CaH2P2O7 in C2/c was studied in r2SCAN, where its isochoric specific heat at 298 K equals 0.781 J/(g K).
MnAg2Se3S in P3m1 was studied in r2SCAN+rVV10, where its formation energy equals -0.3 eV/atom.
Within r2SCAN, In3YS6 in P21/m is found to have an electron density of states mass of 0.23 m_e, an effective density of conduction states at 300 K of 2.7e+18 per cm³, a distance to the next conduction band of 0.41 eV, a hole mass of 1.4 m_e, a hole density of states mass of 2.7 m_e and an effective density of valence states at 300 K of 1.1e+20 per cm³.
Within r2SCAN with HSE06 band edges, a-ZrO2 with a crystalline Ta3HfC4 overlayer, with 7 interfacial O atoms per nm² (remark: a learned potential made the glass; doubtful) is found to have a hole barrier of 4.124 eV.
Within HSE06, C7H5ClN2O2 in P-1 is found to have a calculated least direct gap of 3.33 eV and a calculated band gap with spin-orbit coupling of 3.07 eV.
ordered Mg0.5Hg0.5S in R-3m was studied in HSE06, where its calculated smallest direct gap equals 3.133 eV and its hole mass (harmonic mean over directions) equals 0.933 m_e.
Within r2SCAN, Rb2Li2GeO4 in P-1 is found to have a bulk modulus of 48 GPa.
Within r2SCAN, a VTaC2(001) slab in I41/amd is found to have a surface energy of 1.5 J/m2.
Sc2Te3 in Immm was studied in r2SCAN+rVV10, where its distance to the next valence band equals 0.06 eV.
Within PET-OMAD-S (machine-learned potential), Ag3AsSe4 in P-43m is found to have a bulk modulus of 55 GPa.
PdIr2Ti3 in P4/mmm was studied in r2SCAN, where its magnetisation equals 0.18 T and its spin polarisation at Fermi level equals 27 %.
In2YTe2S2 in Cm was studied in PET-OMAD-S (machine-learned potential), where its lowest optical phonon at the zone centre (negative if imaginary) equals 15.49 cm⁻¹.
CuRh6Sc5 in Immm was studied in r2SCAN, where its formation energy equals -0.9 eV/atom.
Within r2SCAN, Ga3InZn4Ba2 in P-4m2 (remark: metallic, and in good metals electrons carry most of the heat) is found to have a bulk over shear modulus of 1.53, a longitudinal sound speed of 3.92 km/s, a transverse sound speed of 2.32 km/s, a mean sound speed of 2.56 km/s, a Debye temperature of 269 K and a minimum lattice thermal conductivity of 0.59 W/(m K).
Within r2SCAN+U shifted to the HSE06 gap, Fe4OF6 in P-1 is found to have a refractive index at long wavelengths of 1.66, an electronic permittivity of 2.75, a refractive index at 589 nm of 1.68, a birefringence at long wavelengths of 0.017, a birefringence at 589 nm of 0.018 and a Abbe number of 41.
a Mo4Hf9Si(10-11) slab in P63/mmc (terminated by a half layer of Mo, with Hf beneath) was studied in r2SCAN, where its surface energy equals 2.3 J/m2.